DFT results

W2Mo2GeSi7 in P4mm, #99 by PET-MAD-S 1.6 (machine-learned potential) => lowest optical phonon frequency at Γ (imaginary shown as negative) 85.24 cm^-1
HfPt2S6 in R-3, #148 by rev-vdW-DF2 => lowest optical phonon frequency at Γ (imaginary shown as negative) -54.09 cm^-1
Ir4Mg3Si in I4/mmm, #139 by DFT-HSE06 => lowest optical phonon frequency at Γ (imaginary shown as negative) 103.8 cm^-1
NaInBiH in P6_3mc, #186 by PET-MAD-S 1.6 (machine-learned potential) => lowest optical phonon frequency at Γ (imaginary shown as negative) 27.71 cm^-1